Simulation summary

r²SCAN+rVV10 gives RbTcBr5 in C2/c an electron mass within layers of 0.50 m_e, an electron density of states mass of 2.5 m_e, an effective density of conduction states at 300 K of 9.9e+19 per cm³, a distance to the next conduction band of its spin of 0.37 eV, a hole mass of 4.8 m_e and a hole mass within layers of 7.0 m_e. r²SCAN+rVV10 predicts that BaAg2OsBr8 in P-1 has an electron mass within layers of 12 m_e, an electron density of states mass of 6.6 m_e, an effective density of conduction states at 300 K of 4.2e+20 per cm³, a distance to the next conduction band of its spin of 0.00 eV, a hole mass of 3.9 m_e and a hole mass within layers of 3.4 m_e.